Computed values

Task: estimate the DD-RSH-CAM result for La at the Sr position (LaSr) in Sr2RhSbO6 in P21/c, monoclinic.
Answer: transition level above valence band (+1/0) 2.89 eV and transition level below conduction band (+1/0) 0.10 eV

Q: What does r2SCAN meta-GGA give for Mn at the Si position (MnSi) in non-crystalline Si3N4 (site-averaged) (remark: the same calculation in HSE06 failed its lab check in oxides; a learned potential made the glass)?
A: The transition level above valence band (+1/0) is -0.01 eV, the transition level above valence band (0/-1) is 0.89 eV and the transition level above valence band (-1/-2) is 2.09 eV.

Task: estimate the DD-RSH-CAM result for a N vacancy (VN) in wurtzite-derived MgGeN2 (Wyckoff position 4a (0.1, 0.14, 0.41)).
Answer: transition level above valence band (0/-1) 4.02 eV and transition level below conduction band (0/-1) 0.84 eV

Task: estimate the HSE06 hybrid DFT result for P on Ga's site in amorphous Ga2O3 (mean over sites) (remark: this method failed its lab check; a learned potential made the glass).
Answer: transition level above valence band (+2/0) 3.50 eV and transition level below conduction band (+2/0) 0.25 eV